Computed values

r2SCAN run on AlSbO4 in I41md, No. 109 finished: first-order pressure coefficient of the electronic gap = 45.0 meV/GPa, calculated volume deformation potential of the band gap a_V = -9.87 eV, calculated hydrostatic deformation potential of the lowest direct gap (dE/d ln V) = -9.87 eV, bulk modulus −V(∂P/∂V) = 219 GPa
r2SCAN run on Sr2MnN3 in P-1, No. 2, temperature: 300 K finished: third-order force as a percentage of the second-order force for classical thermal displacements = 15, percent of heat-carrying phonon scattering due to four-phonon processes = 6, Wigner coherence term as a percentage of total κ_L = 6
r²SCAN+rVV10 run on NH4H2PO2 in Cmme, No. 67 finished: mean Bader charge on nitrogen atoms = -1.24 e, mean Bader charge on hydrogen atoms = 0.15 e, mean Bader charge on phosphorus atoms = 3.43 e, mean Bader charge on oxygen atoms = -1.54 e
r²SCAN shifted to the HSE06 gap run on CrSn3(PO4)6 in R3, No. 146 finished: long-wavelength refractive index = 2.11, electronic contribution to the dielectric constant = 4.46, index of refraction at 589 nm = 2.80, birefringence in the long-wavelength limit = 0.056, optical anisotropy Δn (589 nm) = 0.646, energy at which direct absorption first reaches 1 per micrometre = 1.66 eV
DD-RSH-CAM run on AgBiP2S6 in P-1, No. 2, V_{S} center, Wyckoff position 2i (0.18, 0.82, 0.08) finished: transition level ε(+2/0) measured from the VBM = 0.72 eV, transition level ε(+2/0) measured down from the CBM = 1.47 eV, transition level ε(0/-2) measured from the VBM = 1.81 eV, transition level ε(0/-2) measured down from the CBM = 0.38 eV
HSE06 run on C11H9F3N4O2 in P-1, No. 2 finished: calculated energy gap = 2.43 eV
r2SCAN run on ScAuSi in Pnma, No. 62 finished: mean Bader charge on scandium atoms = 1.58 e, mean Bader charge on gold atoms = -1.19 e, mean Bader charge on silicon atoms = -0.39 e
r2SCAN run on ScNiAl in Pnma, No. 62 finished: elastic modulus c11 = 163 GPa, elastic modulus c12 = 75.6 GPa, elastic modulus c13 = 91.8 GPa, elastic modulus c22 = 196 GPa, elastic modulus c23 = 94.7 GPa, elastic modulus c33 = 173 GPa
r2SCAN run on Ag2IrF6 in P-31m, No. 162, Pb_{Ag} center, x_Pb = 8.33% finished: lattice parameter along the a axis = 5.559 Å, lattice parameter c = 4.950 Å, average bond length at the dopant site (6 nearest neighbors) = 2.466 Å, relative variation of the volume per atom = 0.169 %
r²SCAN+rVV10 run on Ag5PtCl12 in P-1, No. 2 finished: effective mass of holes in the [110] direction = 0.91 m_e, m*_h (6° off [1−10]) = 15 m_e, effective hole mass along a direction tilted 6° from the normal to the a–b plane = 36 m_e
r²SCAN+D4 run on GeSi4H2 in P-3m1, (01-14) surface (remark: may be polar) finished: surface energy per unit area = 0.97 J/m2
r2SCAN run on YWO4 in C2/c, No. 15 finished: lattice parameter along the a axis = 6.763 Å, b-axis length = 10.99 Å, lattice parameter c = 5.035 Å, density = 7.705 g cm⁻³, nearest-neighbor distance averaged over all atoms = 1.962 Å, conventional unit cell angle β = 129.2 deg
HSE06 run on CuCoSe2 in P-4m2 (remark: not the ground state) finished: average DOS within approximately ±0.2 eV of the Fermi level = 0.417 states/eV per atom, spin polarization near E_F = 4.69 %, maximum local spin moment = 2.488 μB
r²SCAN+U shifted to the HSE06 gap run on MgCoFe4O8 in R3m finished: calculated absorption onset relative to the band gap = 0.87 eV, energy at which direct absorption first reaches 10 per micrometre = 3.74 eV, 589 nm absorption coefficient due to k-conserving transitions = 0.00 per μm, maximum theoretical PV efficiency for a 0.5-micrometer-thick absorber (direct absorption only) = 3.5 %
r2SCAN run on ScMnFeSi2 in I-4m2, No. 119 finished: Bader volume averaged over Sc sites = 10.9 Å3, Bader volume averaged over Mn sites = 12.4 Å3, Bader volume averaged over Fe sites = 13.2 Å3, Bader volume averaged over Si sites = 17.6 Å3
r2SCAN run on Ba4ZnAl3 in Pmm2, No. 25 finished: elastic modulus c44 = 11.5 GPa, elastic modulus c55 = 4.0 GPa, elastic modulus c66 = 14.3 GPa
r²SCAN+rVV10 run on tetragonal MnAl(201)/rocksaline MgMoN2(0001) stack, fit 3 finished: shortest interfacial contact distance = 2.11 Å, interface dipole barrier = 1.06 eV
r2SCAN run on Sc2GeO5 in C2/c, No. 15 finished: elastic modulus c11 = 287 GPa, elastic modulus c12 = 116 GPa, elastic modulus c13 = 83.8 GPa, elastic modulus c22 = 256 GPa, elastic modulus c23 = 99.2 GPa, elastic modulus c33 = 251 GPa
r²SCANh run on LaPS in Pnma, No. 62, uniaxial ε_[100] = +3%, ε_⊥ = 0 finished: calculated minimum direct energy gap = 1.277 eV
r2SCAN run on Se in P3221, No. 154 finished: r2SCAN gap without SOC = 1.35 eV [measured: Se (gray, helical chains, P3121): band gap = 1.84 eV]
r2SCAN run on RuO(SO4) in C2/c, No. 15, 99Ru Mössbauer resonance finished: δ(Ru) relative to metallic Ru = -0.41 mm/s, ruthenium nuclear quadrupole coupling e²Qq = 0.45 mm/s, main component V_zz of the EFG tensor at Ru = 5.84 ×10²¹ V/m², η of the EFG at Ru = 0.97
r²SCAN with HSE06 band edges run on double perovskite La2MgTiO6, F_{O} center, site multiplicity 4, Wyckoff letter e, coordinates 0.33 0.22 0.04 (remark: further charges may be stable) finished: emission FWHM at 300 K for hole capture in charge state 0 = 0.65 eV
r²SCAN+U+rVV10 run on Mo3SeCl7 in P3m1, No. 156 finished: formation energy from the elements = -1.17 eV/atom
r2SCAN run on Pd4ZnAl3 in R-3m, No. 166 finished: elastic modulus c11 = 264 GPa, elastic modulus c12 = 130 GPa, elastic modulus c13 = 109 GPa, elastic modulus c33 = 283 GPa, elastic modulus c44 = 44.7 GPa, elastic modulus c14 = -30.1 GPa